r2SCAN meta-GGA predicts that the Ca-Y-Zn-In compound CaYZnIn [P4mm] has a calculated band gap E$_{g}$ of 0.00 eV.
HSE06 hybrid DFT gives the barium neodymium sulfide BaNd$_{2}$S$_{4}$ [Pnma] (remark: 4f levels left out) a calculated band gap E$_{g}$ of 2.46 eV.